Computed values

1. HgZnSe2 in #8: DFT (r2SCAN) lowest optical phonon frequency at Γ (imaginary shown as negative) 18.96 cm⁻¹